DFT results

| Compound | Space group | Functional | Ca 3d partial density of states at the Fermi level per eV per Ca atom | Y 4d partial density of states at the Fermi level per eV per Y atom | Rh 4d partial density of states at the Fermi level per eV per Rh atom |
|---|---|---|---|---|---|
| CaY4Rh5 | P4/mmm | DFT-r2SCAN | 0.18 | 0.29 | 0.31 |